Simulation summary

Compound	Space group	System	Functional	Result
K6NaGeVO8	#2	-	Boltzmann equation in r²SCAN	mean width of the phonons, as a share of their frequency, at 300 K by the Boltzmann equation in r2SCAN 9.14 %
Sc2SiS	#141	temperature: 300, grain: 20	Boltzmann equation in r²SCAN+rVV10	mean width of the phonons, as a share of their frequency, at 300 K by the Boltzmann equation in r2SCAN 0.49 %; share of the lattice thermal conductivity that is tunnelling between modes at 300 K by the Boltzmann equation in r2SCAN 1.31 %
Bi2ZnK4	#20	-	Boltzmann equation in r²SCAN	mean width of the phonons, as a share of their frequency, at 300 K by the Boltzmann equation in r2SCAN 11.15 %
Re2WZrN6	#5	temperature: 300	Boltzmann equation in r²SCAN	mean width of the phonons, as a share of their frequency, at 300 K by the Boltzmann equation in r2SCAN 0.26 %; share of the lattice thermal conductivity that is tunnelling between modes at 300 K by the Boltzmann equation in r2SCAN 0.17 %